r2SCAN+U run on LuY15Mo16O48 (No. 8) finished: total magnetic moment = 0.00 μB/formula unit
r2SCAN+D4 run on TeOBr2 (No. 11) finished: total spin moment = 0.00 μB/formula unit
r2SCAN run on α′-digallium trisulfide (No. 9) finished: magnetic moment = 0.00 μB per formula unit
r2SCAN run on La8RhIr4 (No. 166) finished: net moment per formula unit = 0.53 μB
HSEsol run on MgSe (P63/mmc) finished: magnetic moment = 0.00 μB per formula unit
r2SCAN run on rubidium calcium trichloride (No. 63) finished: total magnetic moment = 0.00 μB/formula unit
r2SCAN+rVV10 run on Th3SbAs3 (No. 198) finished: total spin moment = 0.00 μB per formula unit
PBE run on Li3Fe3NbO8 (No. 166) (remark: another spin order may be lower) finished: magnetic moment per formula unit = 14.00 μB